Computed values

| crystal | symmetry | system | functional | remark | result |
|---|---|---|---|---|---|
| Ba3Si2P4 | C2/c | - | r2SCAN+rVV10 | - | Pugh's ratio B/G 2.38; P-wave velocity VP 4.34 km s⁻¹; transverse speed of sound 2.25 km s⁻¹; Debye sound velocity vD 2.52 km s⁻¹; Debye temperature θD 251 K; theoretical minimum κL 0.55 W/m-K |
| SrPt5Ge3 | Cmcm | - | DFT (r2SCAN) | - | imaginary part of the interband dielectric function at 3 eV 12; imaginary part of the interband dielectric function at 5 eV 6.9 |
| amorphous (ZrO2)0.54(SiO2)0.35(HfO2)0.11 | - | - | r2SCAN+rVV10 | a learned potential made the glass | Cahill–Pohl κ_min at room temperature 1.0 W/m-K; glass-limit thermal conductivity from Cahill's formula for T ≫ ΘD 1.2 W/m-K; longitudinal wave velocity 5.55 km s⁻¹; transverse sound speed cT 2.94 km s⁻¹ |
| YCu10Zn2 | Fmmm | - | DFT (r2SCAN) | - | imaginary part of the interband dielectric function at 0.5 eV 139; imaginary part of the interband dielectric function at 0.75 eV 84; imaginary part of the interband dielectric function at 1 eV 47; imaginary part of the interband dielectric function at 1.25 eV 32; imaginary part of the interband dielectric function at 1.5 eV 20; imaginary part of the interband dielectric function at 2 eV 10 |
| MgPd4Pt2 | C2/m | - | DFT (r2SCAN) | - | lightness (L*) 86; CIELAB a* 1; yellowness (b*) 4; C* 4 |
| Ag3InSn2 | P6/mmm | - | DFT (r2SCAN) | - | formation enthalpy 0.09 eV/atom |
| Ta3WSeS7 | R3m | - | r2SCAN+rVV10 | metallic, and in good metals electrons carry most of the heat | Pugh's ratio B/G 1.61; P-wave velocity VP 3.72 km s⁻¹; transverse speed of sound 2.17 km s⁻¹; Debye sound velocity vD 2.41 km s⁻¹; Debye temperature θD 266 K; theoretical minimum κL 0.62 W/m-K |
| CaIn2SnO6 | R3 | - | DFT (PBEsol) | - | lowest ω_opt(Γ) (< 0 if imaginary) 130.0 cm^-1; relative permittivity εr (electronic contribution, averaged over directions) 4.553; mean long-wavelength refractive index 2.134; ne − no -0.051 |
| CuIn0.375Ga0.625Se2 | I-42d | random mixed crystal | DFT (r2SCAN) | - | average nearest-neighbor distance d(In–Se) 2.60 Å; average nearest-neighbor distance d(Ga–Se) 2.44 Å |
| YHfN2 | R-3m | - | DFT (r2SCAN) | - | formation enthalpy -1.98 eV/atom |
| BaFeRhAs2 | I-4m2 | - | DFT (r2SCAN) | - | plasma energy 2.18 eV; RMS Fermi velocity 2.36 ×10⁵ m/s; ρλ 26.4 ×10⁻¹⁶ Ω m²; ωp,min 1.98 eV; ħω_p (max) 2.28 eV; ρλ along the most favorable axis 24.4 ×10⁻¹⁶ Ω m² |
| BaAg2PuCl8 | P-1 | - | r2SCAN+rVV10 | - | Js 0.14 T |
| HfNb3C2As2 | P3m1 | - | DFT (r2SCAN) | - | reflectance (λ = 450 nm) 46 %; reflectance (λ = 550 nm) 50 %; reflectance (λ = 633 nm) 56 %; reflectance (λ = 650 nm) 56 % |
| Sr2NiNbO6 | I4/m | - | DFT (r2SCAN) | the magnetic order is undecided | total magnetic moment per atom 0.10 Bohr magnetons per atom |
| Fr2Cu2VTe4 | C222 | - | r2SCAN+rVV10 | - | 3d-projected electron count per Cu site in the occupied bands 9.8; DOS-weighted average of E − EF over occupied Cu 3d states -2.59 eV; 3d-projected electron count per V site in the occupied bands 3.8; DOS-weighted average of E − EF over occupied V 3d states -1.90 eV; 5s-projected electron count per Te site in the occupied bands 1.8; DOS-weighted average of E − EF over occupied Te 5s states -11.40 eV |
| Y2CoGeO6 | P21/c | T = 600 K | r2SCAN+U | - | median MFP of heat-carrying phonons 19 nm; κ-weighted median phonon speed 3.5 km s⁻¹; median relaxation time of heat-carrying phonons 4.3 ps |